With r2SCAN+rVV10, we obtain for tetragonal KAgI2 [I4/mcm, #140] a unit cell volume of 534.2 Å³ and a number of atoms in the cell of 16. With MACE-MPA-0 (machine-learned potential), we obtain for monoclinic Pb10ZnCdTe12 [C2/m, #12] a unit-cell volume (48 atoms) of 1624 Å³ and a volume per atom of 33.84 Å³. Calculations on C31H27NO [P1] with CHGNet 0.3.0+D3(BJ) (machine-learned potential) yield a unit cell volume of 1045 Å³ and a number of atoms in the cell of 120. With PBEsol, we obtain for hexagonal Ti4PbC2Se [P-6m2, #187] a volume of the conventional unit cell of 113.0 Å³ and a number of formula units Z of 1. With PBE, we obtain for spinel CdGa2O4 a unit cell volume (Z = 8) of 665.8 Å³ and a volume per atom of 11.89 Å³. With r2SCAN+U+rVV10, we obtain for Na3Mn2CrO6 [C2/m] a volume of the unit cell (24 atoms) of 249.1 Å³. Calculations on orthorhombic ReSnS2Te2 [Imm2, #44] with PBEsol yield a unit cell volume (Z = 4) of 654.0 Å³. Calculations on monoclinic Al4GeO8 [C2/m, #12] with SevenNet-0 (machine-learned potential) yield a cell volume (26 atoms) of 265.3 Å³ and a volume per atom of 10.20 Å³. Calculations on hexagonal CoNi3 [P63/mmc, #194] with MEAM (force field) yield a volume of the unit cell (Z = 2) of 88.09 Å³ and a volume per atom of 11.01 Å³. Calculations on orthorhombic FePtNi2 [Pmma, #51] with PET-OMat-S (machine-learned potential) yield a unit cell volume of 99.40 Å³ and a number of formula units Z of 2. With PET-OMat-S (machine-learned potential), we obtain for tetragonal AlGaSnBi2 [P42/mmc, #131] a unit cell volume of 266.7 Å³ and a number of atoms in the cell of 10. With PBE+D3(BJ), we obtain for orthorhombic AlB3N3As [Pmm2, #25] a conventional cell volume (8 atoms) of 140.3 Å³ and a volume per atom of 17.54 Å³. With MACE-MPA-0 (machine-learned potential), we obtain for monoclinic Sc3Hf2N4 [C2/m, #12] a cell volume of 233.4 Å³ and a number of formula units Z of 2. With r2SCAN, we obtain for cubic Sc3Ir4Ga8 [Fm-3m, #225] a unit cell volume (Z = 8) of 1886 Å³. With PBEsol, we obtain for orthorhombic ordered Ti0.5Zr0.5O2 [Cmmm, #65] a unit cell volume (12 atoms) of 138.4 Å³. Calculations on tetragonal BaZnSi2N4 [I-4, #82] with r2SCAN yield a unit cell volume (16 atoms) of 202.7 Å³.